First-principles data

crystal & symmetry & system & theory & remark & result \\
\hline
monoclinic K2Nb3Cl9 (potassium niobium chloride) & C2/m & - & r²SCAN+rVV10 & - & mean atomic volume 24.8 Å3/atom \\
orthorhombic C2H9B7Sb2 & Pna21 & - & r²SCAN+rVV10 & - & number of electrons in occupied 2p states per B atom 2.4; band center ε_2p − E_VBM of occupied B states -4.74 eV; number of electrons in occupied 2p states per C atom 3.4; band center ε_2p − E_VBM of occupied C states -5.02 eV; number of electrons in occupied 5s states per Sb atom 1.7; band center ε_5s − E_VBM of occupied Sb states -7.67 eV \\
orthorhombic Y7Pd2Te2 (yttrium palladium telluride) & Imm2 & - & r²SCAN & - & Fermi-level density of states g(E_F) in the presence of SOC 0.73 per eV per atom \\
Ti2Ni & Fd-3m & Sn substituting for Ni, 1 in 8 & HSE & - & ΔE_sub 0.73 eV \\
orthorhombic Sm4O4Se3 & Amm2 & - & r²SCAN shifted to the HSE06 gap & - & refractive index n (λ → ∞) 2.67; high-frequency dielectric constant ε_∞ 7.10; index of refraction n for 589 nm light 3.26; Δn (long-wavelength limit) 1.103; optical birefringence at 589 nm 2.274; optical absorption edge at 1 μm⁻¹ (direct transitions only) 2.34 eV \\
monoclinic Ba3Au4Sb2 (barium gold antimonide) & C2/m & - & r²SCAN+rVV10 & - & average Ba Bader charge 1.36 e; average Au Bader charge -0.74 e; average Sb Bader charge -0.57 e \\
orthorhombic Nb3Mg2BiPb4O20 & Amm2 & - & r²SCAN & - & density 7.30 g/cm³; decomposition energy (negative if stable) 83 meV atom⁻¹; cohesive energy per atom 4.94 eV atom⁻¹; density of states at the Fermi level 0.10 per eV per atom \\
monoclinic intermetallic Ti6MoCo5 & C2/m & - & MS1 & doubtful: the cells may be in different spin or electronic states, so their differences needn't come from the stated change & mean density of states in a window of roughly ±0.4 eV centred on E_F 0.968 states/eV per atom \\
orthorhombic intermetallic Cu5Ag3 & Amm2 & - & M11-L & - & mean density of states in a window of roughly ±0.2 eV centred on E_F 0.259 states/eV per atom \\
Cs6ZnS4 & P63mc & - & r²SCAN+rVV10 & - & average Bader volume of Cs 37.7 Å^3; average Bader volume of Zn 13.8 Å^3; average Bader volume of S 36.0 Å^3 \\
tetragonal Ca2Sr2Sb2O & I4/mmm & - & r²SCAN+rVV10 & - & calculated lowest direct bandgap 1.25 eV; calculated SOC-corrected band gap 0.98 eV \\
Hf6Al2O & P-3m1 & on the lattice of Ti6Al2O & GGA-PBEsol & - & mean density of states in a window of roughly ±0.2 eV centred on E_F 0.845 states/eV per atom \\
orthorhombic LiMnVO4 (lithium manganese vanadium oxide) & Cmcm & at 300 K & r²SCAN+U & - & heat-carrier mean free path (median) 22 nm; κ-weighted median phonon speed 3.3 km/s; median lifetime of the phonons responsible for heat conduction 5.8 ps \\
hexagonal InW3Te3 (indium tungsten telluride) & P63/m & - & r²SCAN & - & E_f -0.10 eV atom⁻¹ \\
orthorhombic vanadium oxydifluoride (VOF2) & Imm2 & spins up-up-down-down & rev-vdW-DF2 & - & magnetic moment 0.00 Bohr magnetons per atom \\
CaNi3 & R-3m & - & r²SCAN & - & NN Ni–Ni separation 2.39 Å; distance between the nearest calcium and nickel atoms 2.86 Å \\